Simulation summary

At the HSE level, trigonal Br₆KNpRb (space group P3̄1c) shows a calculated band gap of 3.1 eV.
At the r²SCAN+rVV10 level, orthorhombic CaLiPaS₄ (space group Imma) shows a field gradient Vzz (Li) of -0.048 ×10²¹ V/m², a field gradient's asymmetry (Li) of 0.70, a quadrupole coupling size (Li) of 0.047 MHz, a highest NQR line (Li) of 0.025 MHz, a field gradient Vzz (Ca) of 1.22 ×10²¹ V/m² and a field gradient's asymmetry (Ca) of 0.09.
At the r²SCAN+U level, monoclinic CrO₅V₂ (space group Cc) shows a site moments (Cr) of 2.43 μB.
According to HSE06 with spin–orbit coupling, CdSnSbP (space group I212121) has a undoped Seebeck coefficient (300 K) of -344 μV/K, a undoped Seebeck coefficient (600 K) of -188 μV/K and a undoped Seebeck coefficient (900 K) of -132 μV/K.